First-principles data

Crystal, Space group, Functional, Result
CaMg₃, "P6₃/mmc, no. 194", r²SCAN, bulk resistivity times mean free path along the axis where the product is largest 17.0 ×10⁻¹⁶ Ω m²
BaCu₅P₃, "Cmcm, no. 63", r²SCAN, bulk resistivity times mean free path along the axis where the product is largest 42.8 ×10⁻¹⁶ Ω m²
Sc₃C₂F, "Immm, no. 71", r²SCAN, bulk resistivity times mean free path along the axis where the product is largest 610 ×10⁻¹⁶ Ω m²
CaRhCuGe₂, "I-4m2, no. 119", r²SCAN, bulk resistivity times mean free path along the axis where the product is largest 12.8 ×10⁻¹⁶ Ω m²
HfTa4Ru5, P4/mmm, r²SCAN, bulk resistivity times mean free path along the axis where the product is largest 15.6 ×10⁻¹⁶ Ω m²; spin polarization of the current -2 %
MgFeRh₄Al₂, "P4/mmm, no. 123", r²SCAN, bulk resistivity times mean free path along the axis where the product is largest 28.3 ×10⁻¹⁶ Ω m²; spin polarization of the current 41 %
Ti₃Cu₄In, "P4/mmm, no. 123", r²SCAN, bulk resistivity times mean free path along the axis where the product is largest 21.9 ×10⁻¹⁶ Ω m²; spin polarization of the current -29 %
Ni₂PtTe₆, "C2/m, no. 12", r²SCAN+rVV10, bulk resistivity times mean free path along the axis where the product is largest 20.1 ×10⁻¹⁶ Ω m²
LuRhIn, Pnma, r²SCAN, bulk resistivity times mean free path along the axis where the product is largest 42.3 ×10⁻¹⁶ Ω m²
BaAg3Ge, I4mm, r²SCAN, bulk resistivity times mean free path along the axis where the product is largest 27.1 ×10⁻¹⁶ Ω m²
VMoGaC, P-6m2, r²SCAN, bulk resistivity times mean free path along the axis where the product is largest 75.3 ×10⁻¹⁶ Ω m²
MnFe, "Imma, no. 74", r²SCAN, bulk resistivity times mean free path along the axis where the product is largest 36.6 ×10⁻¹⁶ Ω m²
PdCrO₄, "I4₁md, no. 109", r²SCAN, bulk resistivity times mean free path along the axis where the product is largest 61.7 ×10⁻¹⁶ Ω m²; spin polarization of the current 100 %
MnPd6Cu, P4/mmm, r²SCAN, bulk resistivity times mean free path along the axis where the product is largest 11.6 ×10⁻¹⁶ Ω m²
Ta₄FeNi, "I422, no. 97", r²SCAN, bulk resistivity times mean free path along the axis where the product is largest 14.7 ×10⁻¹⁶ Ω m²
NdIr₂Ge₂, "P4/nmm, no. 129", r²SCAN, bulk resistivity times mean free path along the axis where the product is largest 43.4 ×10⁻¹⁶ Ω m²
ZrRhAu, I4mm, r²SCAN, bulk resistivity times mean free path along the axis where the product is largest 24.2 ×10⁻¹⁶ Ω m²
La₄ScIn₃, "I4/mmm, no. 139", r²SCAN, bulk resistivity times mean free path along the axis where the product is largest 77.2 ×10⁻¹⁶ Ω m²
SrCa₈Pd₆, "R-3, no. 148", r²SCAN, bulk resistivity times mean free path along the axis where the product is largest 30.5 ×10⁻¹⁶ Ω m²
BaRh₂As₂, "C2/c, no. 15", r²SCAN, bulk resistivity times mean free path along the axis where the product is largest 38.9 ×10⁻¹⁶ Ω m²
La₃CuIn₃Ge₂, "P-62m, no. 189", r²SCAN, bulk resistivity times mean free path along the axis where the product is largest 28.1 ×10⁻¹⁶ Ω m²
Zr₄BiAsP₂, "P-6m2, no. 187", r²SCAN, bulk resistivity times mean free path along the axis where the product is largest 67.7 ×10⁻¹⁶ Ω m²
Ta2ZnGa2Al3, P-4m2, r²SCAN, bulk resistivity times mean free path along the axis where the product is largest 25.8 ×10⁻¹⁶ Ω m²
V₂Ru₃Zn, "P4/mmm, no. 123", r²SCAN, bulk resistivity times mean free path along the axis where the product is largest 140 ×10⁻¹⁶ Ω m²; spin polarization of the current 6 %
ZrPo, P63/mmc, r²SCAN, bulk resistivity times mean free path along the axis where the product is largest 37.3 ×10⁻¹⁶ Ω m²
hexagonal YPdAl, P-62m, r²SCAN, bulk resistivity times mean free path along the axis where the product is largest 22.3 ×10⁻¹⁶ Ω m²
Ni₂RhCu₂, "C2/m, no. 12", r²SCAN, bulk resistivity times mean free path along the axis where the product is largest 11.7 ×10⁻¹⁶ Ω m²; spin polarization of the current 34 %
Y6AuP2Se3, C2/m, r²SCAN, bulk resistivity times mean free path along the axis where the product is largest 47.7 ×10⁻¹⁶ Ω m²
Sr₂AgZn, "P4/mmm, no. 123", r²SCAN, bulk resistivity times mean free path along the axis where the product is largest 12.8 ×10⁻¹⁶ Ω m²
AgMnTe₄, "C2/m, no. 12", r²SCAN+rVV10, bulk resistivity times mean free path along the axis where the product is largest 42.4 ×10⁻¹⁶ Ω m²; spin polarization of the current 42 %
InGa₆Sn, "Amm2, no. 38", r²SCAN, bulk resistivity times mean free path along the axis where the product is largest 8.92 ×10⁻¹⁶ Ω m²
MgRhSn₂, "Cmcm, no. 63", r²SCAN, bulk resistivity times mean free path along the axis where the product is largest 25.2 ×10⁻¹⁶ Ω m²